Calculated properties

Formula & Symmetry & Case & Functional & Remark & Result \\
\hline
BeZnSi$_2$P$_4$ & I$\bar{4}$, tetragonal & substitutional iron on the beryllium site (Fe$_{Be}$) & the study of a defect in HSE06 (with r²SCAN's lattice and size correction) & - & HSE06 donor charge transition level below the conduction band minimum 1.84 eV; E$_A$ − E$_{VBM}$ of the defect (HSE06) 1.75 eV; HSE06 ionization energy of the deepest defect level, measured from the nearer band edge 0.21 eV \\
CsLi2BaBr5 & P4/mmm & Gd substituting for Ba, 1 in 4 & r2SCAN & - & ΔE$_{sub}$ 2.72 eV \\
La$_2$FeZnC & P4/mmm, tetragonal & - & r2SCAN & - & EFG V$_{zz}$ (Zn) -0.94 ×10²¹ V/m²; EFG asymmetry parameter η at the Zn site 0.00; unsigned quadrupole coupling constant (QCC) of Zn 2.77 MHz; highest-frequency Zn NQR line 0.831 MHz; EFG V$_{zz}$ (C) -2.45 ×10²¹ V/m²; EFG asymmetry parameter η at the C site 0.00 \\
Ce(HCO2)3 & R3m & - & r²SCAN+U & - & rate of change of the band gap with pressure -11.6 meV/GPa; calculated volumetric deformation potential of the energy gap 0.90 eV; calculated hydrostatic deformation potential of the lowest direct gap (dE/d ln V) 0.62 eV; d ln μ/d ln V of the magnetic moment μ 0.01; bulk modulus 78.0 GPa \\
Sc7Rh2Te2 & Imm2 & - & r2SCAN & - & bulk resistivity times mean free path along the axis where the product is largest 81.6 ×10⁻¹⁶ Ω m² \\
Sr$_2$HfSe$_4$ & Pbam, orthorhombic & - & r²SCAN+rVV10 & - & single-crystal elastic constant C11 86.1 GPa; single-crystal elastic constant C12 40.2 GPa; single-crystal elastic constant C13 31.0 GPa; single-crystal elastic constant C22 66.6 GPa; single-crystal elastic constant C23 35.5 GPa; single-crystal elastic constant C33 94.5 GPa \\
In2Ga2Al2N3AsP2 & P1 & - & PET-OMat-S (machine-learned potential) & - & Hill shear modulus 45.47 GPa; Hill Young's modulus E$_H$ 116.7 GPa; highest Γ-point phonon frequency of the simulation cell 515.5 cm-1; ΔH$_{mix}$ relative to Ga$_4$Al$_2$N$_3$AsP$_2$ (R3) and In$_4$Al$_2$N$_3$AsP$_2$ (R3) -49.31 meV per atom; Poisson's ratio ν$_H$ in the Hill approximation 0.283; Vickers hardness predicted by an empirical model 6.866 GPa \\
La5CoGe2 & Pbam & - & r2SCAN & - & D(E$_F$) 0.57 per eV per atom \\
Cs$_2$ScGaTe$_4$ & Fddd, orthorhombic & - & r²SCAN+rVV10 & - & 4p orbital population per Ga atom (occupied states) 2.0; 5s orbital population per Te atom (occupied states) 1.8; tellurium 5s band centre (filled states only, valence band top at zero) -10.26 eV; 5p orbital population per Te atom (occupied states) 4.7; tellurium 5p band centre (filled states only, valence band top at zero) -1.55 eV \\
CuS(0001)/TiAl(101) interface, fit 2 & - & - & r²SCAN+rVV10 & - & ideal work of separation 3.40 J m⁻²; shortest nearest-neighbor distance across the interface 2.29 Å; work function of CuS minus that of TiAl -0.695 eV \\
Rb2CuTaSe4 & Fddd & F on Se's site, in the growth that favours it most & r²SCAN+rVV10 with HSE06 band edges & - & defect formation energy E^f for a mid-gap Fermi level 1.57 eV \\
CdIn$_4$As$_4$S & R3m, rhombohedral & - & r²SCAN+rVV10 & - & EFG V$_{zz}$ (Cd) -6.85 ×10²¹ V/m²; EFG asymmetry parameter η at the Cd site 0.00; EFG V$_{zz}$ (S) 2.58 ×10²¹ V/m²; EFG asymmetry parameter η at the S site 0.00; unsigned quadrupole coupling constant (QCC) of S 4.34 MHz; highest-frequency S NQR line 2.17 MHz \\
powellite (calcium molybdate) & - & substitutional manganese on the molybdenum site (Mn$_{Mo}$) & DD-RSH-CAM & further charges may be stable & zero-phonon line energy E$_{ZPL}$ for capture of an electron by the defect with charge 0 4.77 eV; Franck-Condon shift d$_{FC}$ for capture of an electron by a center of charge 0 1.09 eV; mean phonon energy ħω for electron capture at q = 0 79 meV; S (Huang–Rhys, lower bound) for e⁻ capture at q = 0 13.7; classical barrier height E$_b$ for radiationless electron capture at defect charge 0 3.12 eV; peak emission energy E$_{em}$ for electron capture at charge 0 (if radiative) 3.68 eV \\
LaYAg$_2$ & P4/mmm, tetragonal & - & r2SCAN & - & EFG V$_{zz}$ (La) 5.87 ×10²¹ V/m²; EFG asymmetry parameter η at the La site 0.00; unsigned quadrupole coupling constant (QCC) of La 29.2 MHz; highest-frequency La NQR line 6.26 MHz; EFG V$_{zz}$ (Y) -2.15 ×10²¹ V/m²; EFG asymmetry parameter η at the Y site 0.00 \\
C$_6$H$_{12}$ClNO$_2$ & P2$_1$, monoclinic & - & r²SCAN+rVV10 & - & average Bader volume of C 7.5 Å^3; average Bader volume of H 5.4 Å^3; average Bader volume of O 18.3 Å^3; average Bader volume of N 10.5 Å^3; average Bader volume of Cl 33.1 Å^3 \\
Zr$_4$Co$_2$In$_5$ & P2/m, monoclinic & - & r2SCAN & - & average partial charge on zirconium by Bader partitioning 1.31 e; average partial charge on cobalt by Bader partitioning -1.29 e; average partial charge on indium by Bader partitioning -0.53 e \\
spinel ZnSc$_2$O$_4$ & - & substitutional zirconium on the scandium site (Zr$_{Sc}$) & DD-RSH-CAM & further charges may be stable & transition level ε(0/+1) measured from the VBM 6.29 eV; transition level ε(0/+1) measured down from the CBM 0.12 eV \\
BaCr$_4$Sb$_2$O$_{12}$ & I4/m, tetragonal & - & r²SCAN+U & - & energy offset ΔE to the next same-spin valence band 0.00 eV \\
Pb$_2$Bi$_2$Te$_5$(10$\bar{1}$1) surface & P$\bar{3}$m1, trigonal & Te termination above Te and Te & r²SCAN+rVV10 & - & electron work function 4.91 eV \\
Ru$_2$Ir$_9$Co & P4/mmm, tetragonal & substitutional rhodium on the cobalt site (Rh$_{Co}$), 1 in 4 & SevenNet-l3i5 (machine-learned potential) & - & ΔE$_{sub}$ 0.06 eV \\
ScGa$_4$AlAs$_6$ & P3m1, trigonal & - & OFR2 & - & directional harmonic mean hole mass ⟨1/m$_h$*⟩⁻¹ 0.237 m₀ \\
cubic germanium telluride & Fm$\bar{3}$m, cubic & - & r²SCAN + spin-orbit coupling & The undoped crystal's own electrons and holes change the coefficient by 10 μV/K or more up to 10¹⁸ per cm³ at 300 K, up to 10¹⁹ at 600 K and up to 10²⁰ at 900 K, and the second set's often at heavier doping and lower temperature too. Those values hang on the gap, and on giving electrons and holes the same relaxation time. r2SCAN can close a real gap. HSE06 gives these bands a gap of 0.29 eV & undoped electrical conductivity over relaxation time at 300 K 2.0 ×10¹⁸ per Ω m s; undoped electrical conductivity over relaxation time at 600 K 8.7 ×10¹⁸ per Ω m s; undoped electrical conductivity over relaxation time at 900 K 24 ×10¹⁸ per Ω m s \\
Hf$_3$GaC$_2$ & R$\bar{3}$m, rhombohedral & - & r2SCAN & - & shear modulus 130 GPa; modulus of elasticity 312 GPa \\
Zr3PdPt2In3 & P-62m & - & r2SCAN & - & abs. cross section per particle volume (small sphere in water, 400–700 nm) 12 μm²/μm³; abs. cross section per particle volume (small sphere in water, 700–1350 nm) 3.7 μm²/μm³ \\
alpha-germanium nitride & - & substitutional oxygen on the nitrogen site (O$_{N}$), site 6c at 0.0 0.68 0.04, in equilibrium with the phases into which the crystal would decompose & r²SCAN with HSE06 band edges & - & defect formation energy E^f for a mid-gap Fermi level 0.61 eV \\
BeZn$_3$Te$_4$ & R3m, rhombohedral & - & r2SCAN & without LO-TO splitting & highest optical phonon frequency at Γ 463 cm-1 \\
NiPt$_3$ & Pmmn, orthorhombic & - & r2SCAN & - & nearest-neighbour Pt–Pt distance 2.65 Å; shortest Ni–Pt bond length 2.68 Å \\
NbV2 & Fd-3m & Ti substituting for Nb, 1 in 8 & MACE-MPA-0 (machine-learned potential) & - & ΔE$_{sub}$ 0.46 eV \\
Zr4ZnSb & P4/mcc & - & r2SCAN & - & DOS at the Fermi level (SOC included) 0.84 per eV per atom \\
pentlandite-type Co$_9$Se$_8$ & - & - & r2SCAN & - & shortest Co–Se bond length 2.31 Å \\
Rb$_6$Ag$_3$O$_2$ & P$\bar{3}$m1, trigonal & - & rev-vdW-DF2 & - & mean atomic volume 33.7 Å3/atom \\
Rh4Pt4In & I4/mmm & - & r2SCAN & - & bulk modulus 241 GPa \\